Computed values

compound	space group	method	result
BaSrCa₂Te₈	#89	MS0	cell volume (12 atoms) 415.4 Å³
CaGa2P2	P63/mmc	rev-vdW-DF2	unit cell volume 210.5 Å³; number of formula units Z 2
AcPd₂B	#180	r²SCAN	unit cell volume (12 atoms) 226.4 Å³; volume per atom 18.87 Å³
LiZr₂OsCu₂	#164	r²SCAN	volume of the conventional unit cell (Z = 1) 96.30 Å³
LiHfIrSn	F-43m	mBEEF	cell volume V 257.0 Å³; number of atoms in the cell 16
FrInSn	#129	r²SCAN	conventional cell volume (Z = 2) 239.3 Å³
Mg₃Cd₂ZnTe₆	#115	r²SCAN	unit cell volume (Z = 1) 399.9 Å³
Ag3Li3Ga2	P-6m2	MACE-MPA-0 (machine-learned potential)	unit cell volume (Z = 1) 131.2 Å³; volume per atom 16.40 Å³
BSi₂As	#122	HSE06	conventional cell volume (16 atoms) 258.4 Å³
α′-Ag₃In	#221	PET-OMat-S (machine-learned potential)	unit-cell volume 76.01 Å³; number of atoms in the cell 4
inverse spinel MgFe₂O₄	#74	optB88-vdW	cell volume V 292.3 Å³; number of atoms in the cell 28
Sc₄BiSb₃Te₄	#107	PET-OMat-S (machine-learned potential)	unit-cell volume 654.7 Å³; number of atoms in the cell 24
Mn3NiAl4	Pmmm	r²SCAN	unit cell volume 105.4 Å³; number of formula units Z 1
Mg₄STe₃	#160	MACE-MPA-0 (machine-learned potential)	cell volume V (hexagonal axes) 754.5 Å³; number of atoms in the cell 24; volume per atom 31.44 Å³
Ge₂SnSi₃C₆	#1	PBEsol	cell volume V 144.8 Å³; number of atoms in the cell 12
La₂ZnGa	#225	r²SCAN	volume of the unit cell (Z = 4) 427.5 Å³
Ga	#223	HSE06	volume of the conventional unit cell 151.1 Å³; number of atoms in the cell 8; volume per atom 18.88 Å³
Zn2ZrON2	R3m	HSE06+D3	volume of the conventional unit cell (hexagonal axes, 18 atoms) 213.7 Å³; volume per atom 11.87 Å³
Zr₃Te	#82	HISS	unit cell volume (Z = 8) 725.4 Å³; volume per atom 22.67 Å³
9R-ZnS	#160	PET-OMat-S (machine-learned potential)	cell volume (hexagonal axes, Z = 9) 364.0 Å³
Hf₃TiS₈	#25	MACE-MPA-0 (machine-learned potential)	unit-cell volume 311.8 Å³; number of formula units Z 1
TiTa₂Nb₂N₅	#166	PET-OMat-S (machine-learned potential)	unit-cell volume (hexagonal axes, Z = 3) 320.8 Å³; volume per atom 10.69 Å³
NiYScSiO₆	#146	r²SCAN	volume of the conventional unit cell (hexagonal axes, 30 atoms) 301.1 Å³; volume per atom 10.04 Å³
HfNbO₄	#115	MACE-MPA-0 (machine-learned potential)	unit cell volume (6 atoms) 66.34 Å³